Simulation summary

With r2SCAN meta-GGA, we obtain for zirconium tin germanide (Zr₅SnGe₂) [I4/mcm] an elastic constant C11 of 234 GPa, an elastic constant C12 of 69.6 GPa, an elastic constant C13 of 81.6 GPa, an elastic constant C33 of 174 GPa, an elastic constant C44 of 72.6 GPa and an elastic constant C66 of 75.2 GPa.

Calculations on Rb5AgO2Te [P4/mmm] with r2SCAN meta-GGA yield a min. optical phonon freq. at Γ (imag. as negative) of 45.23 cm-1.

Calculations on alpha-As2Te3 [C2/m] (+2% biaxial strain in the (001) plane, other dimensions held) with PET-MAD-S 1.6+D3(BJ) (machine-learned potential) yield a min. optical phonon freq. at Γ (imag. as negative) of 31.78 cm-1.

With r2SCAN meta-GGA, we obtain for the (100) surface of MgPt2Ni [I4/mmm] (3.9 Å film) a specific surface energy of 1.7 J m⁻².

Calculations on strontium cobalt nitride (Sr₃CoN₃) [P6₃/m] with r2SCAN shifted to the HSE06 gap yield a n_⊥c (λ = 589 nm) of 3.02 and an index of refraction along c at a wavelength of 589 nm of 2.51.

With r2SCAN meta-GGA, we obtain for zirconium aluminum gallium carbide (Zr₆Al₂GaC₃) [C2/m] (-3% isotropic strain within the (001) plane) a calculated band gap E_g of 0.0 eV.

With r2SCAN meta-GGA, we obtain for the 151Eu Mössbauer spectrum of Eu2SiO4 [Pnma] an average Mössbauer isomer shift (IS) referenced to EuF₃ of -13.7 mm/s.

Calculations on quadruple perovskite CaCu3Mn4O12 [Im-3] with r2SCAN meta-GGA yield a net spin moment of 0.5 μ_B/atom.

With r2SCAN+U shifted to the HSE06 gap, we obtain for thallium beryllium tungsten fluoride (TlBe₂WF₈) [R3̄] a photon energy hν at the 1 per micron onset of direct absorption of 4.92 eV, a calculated offset of the absorption onset above the band gap of 1.37 eV, a photon energy hν at the 10 per micron onset of direct absorption of 6.13 eV, an α at 589 nm (direct transitions only) of 0.00 per μm and a theoretical maximum power conversion efficiency of a 0.5 μm thick solar cell from direct absorption of 0.0 %.

With r2SCAN meta-GGA, we obtain for Ca2BiGaO6 [P21/c] (at 300 K) a third-order anharmonic force in classically sampled thermal configurations as a percent of the harmonic force of 17, a percentage contribution of four-phonon processes to the scattering of heat-carrying phonons of 10 and an off-diagonal contribution to lattice thermal conductivity in percent of 14.

Calculations on intermetallic Ta₄NiIr [I422] with r2SCAN meta-GGA yield an unscreened Drude plasma frequency ħω_p of 3.27 eV, an unscreened plasma energy (minimum over polarisation directions) of 3.15 eV, an energy of the lowest-lying plasmon of 18.24 eV, a fraction of incident sunlight absorbed by an opaque specimen of 39 %, a visible transmittance T_vis at a film thickness of 10 nm of 17 % and an energy width ΔE of the hyperbolic window of 0.00 eV.

Calculations on intermetallic HfZrCu₂ [P1] with r2SCAN meta-GGA yield a G of 43 GPa and a modulus of elasticity of 116 GPa.

With r2SCAN meta-GGA, we obtain for intermetallic NiRh₄Zn₂Sn [P4/mmm] a Ni 3d projected DOS at the Fermi level (states/eV per Ni atom) of 0.44, a Rh 4d projected DOS at the Fermi level (states/eV per Rh atom) of 0.26, a Zn 3d projected DOS at the Fermi level (states/eV per Zn atom) of 0.007, a Sn 5s projected DOS at the Fermi level (states/eV per Sn atom) of 0.026 and a Sn 5p projected DOS at the Fermi level (states/eV per Sn atom) of 0.10.

Calculations on PPt₆SiSr₂ [R3̄m] with r2SCAN meta-GGA (remark: metallic, and in good metals electrons carry most of the heat) yield a Pugh's ductility index (B/G) of 3.63, a speed of sound (longitudinal) of 3.99 km/s, a shear-wave speed c_s of 1.79 km/s, an average sound speed v_avg of 2.02 km/s, a Debye characteristic temperature of 223 K and a lower limit of lattice thermal conductivity of 0.58 W/(m K).

With HSE06+SOC, we obtain for holes in aluminum tin sulfide (Al₂SnS₄) [Cccm] a Seebeck coefficient (1e+18 cm⁻³ doping, 300 K) of 405 μV K⁻¹, a Seebeck coefficient (1e+19 cm⁻³ doping, 300 K) of 216 μV K⁻¹, a Seebeck coefficient (1e+20 cm⁻³ doping, 300 K) of 90 μV K⁻¹ and a Seebeck coefficient (1e+21 cm⁻³ doping, 300 K) of 38 μV K⁻¹.

With HSE06+SOC, we obtain for electrons in Be₂P₄SiSn [I4̄] a Seebeck coefficient (1e+18 cm⁻³ doping, 600 K) of -513 μV K⁻¹, a Seebeck coefficient (1e+19 cm⁻³ doping, 600 K) of -322 μV K⁻¹, a Seebeck coefficient (1e+20 cm⁻³ doping, 600 K) of -178 μV K⁻¹ and a Seebeck coefficient (1e+21 cm⁻³ doping, 600 K) of -79 μV K⁻¹.

Calculations on intermetallic PtCu₅In₄ [P3m1] with DFT (PBEsol) yield an E_f of 0.2 eV/atom.

With r2SCAN meta-GGA, we obtain for ZrAgSn2 [P4/nmm] a first-neighbor distance r(Ag–Sn) of 2.86 angstrom, a shortest Sn–Sn distance of 2.95 angstrom and a first-neighbor distance r(Zr–Sn) of 3.03 angstrom.

With HSEsol, we obtain for barium yttrium tantalum nitride (BaYTa₂N₅) [P4/mmm] a calculated band gap E_g of 0.0 eV.

With r2SCAN meta-GGA, we obtain for YMn2CP [Cmcm] an interband ε_2 at 0.5 eV of 16, an interband ε_2 at 0.75 eV of 39, an interband ε_2 at 1 eV of 37, an interband ε_2 at 1.25 eV of 28, an interband ε_2 at 1.5 eV of 22 and an interband ε_2 at 2 eV of 17.

Calculations on intermetallic Ru₂Al₃ [I4/mmm] with r2SCAN meta-GGA yield a V/N of 14 Å³ per atom.

With r2SCAN meta-GGA, we obtain for the (10-11) surface of Rh3Sn2Si [P-62m] a specific surface energy of 1.2 J m⁻².

Calculations on cesium potassium cadmium chloride (Cs₃K₃CdCl₈) [R3̄m] with r2SCAN+rVV10 yield an E_f of -2.1 eV/atom.

With HSE06 hybrid DFT, we obtain for strontium manganite [Pm3̄m] a net spin moment of 0.0 μ_B/atom.

With r2SCAN+rVV10 with dielectric-dependent hybrid r2SCAN band edges, we obtain for I-42d CuAlSe2(110) on P-4m2 Si3Ge(112) [diamond structure (110)] (remark: not checked against measurements) a valence-band offset (CuAlSe₂ minus Si₃Ge) of -1.06 eV and a conduction-band offset (CuAlSe₂ minus Si₃Ge) of 0.70 eV.

With HSE06 hybrid DFT, we obtain for BrSeV [C2/m] a calculated band gap E_g of 1.3 eV.

With r2SCAN meta-GGA, we obtain for zirconium niobium oxide (ZrNb₃O₆) [R3̄] (absolute temperature 300 K) a lattice thermal conductivity along the a axis of 12 W/(m K), a lattice thermal conductivity κ_l in the b direction of 12 W/(m K) and a lattice thermal conductivity along the c axis of 14 W/(m K).

Calculations on F on S's site in kermesite (Sb2OS2) [P-1] (site 2i at 0.49 0.21 0.81, in the growth that favours it most) with r2SCAN+rVV10 with HSE06 band edges yield a defect formation enthalpy with the Fermi energy at midgap of 0.04 eV.

With r2SCAN meta-GGA, we obtain for intermetallic TaRuRhGa [I4̄m2] a ρλ figure of merit along the worst transport axis of 126 ×10⁻¹⁶ Ω m².

With HSE06 hybrid DFT, we obtain for calcium titanium platinum germanide (CaTiPt₂Ge) [I4̄m2] a bulk elastic modulus of 125 GPa.

With the study of a defect (r2SCAN+rVV10, against HSE06's band edges), we obtain for Pd on Ag's site in Ag2HgGeSe3S [Cm] a defect formation energy (DFE) with E_F at the center of the band gap, under defect-favoring growth conditions of 1.06 eV.

With r2SCAN+U, we obtain for MgMnO₆Te [P3̄1c] (absolute temperature 300 K) a frequency at 50% cumulative lattice thermal conductivity for 100 nm grains of 115 cm-1 and a frequency at 90% cumulative lattice thermal conductivity for 100 nm grains of 270 cm-1.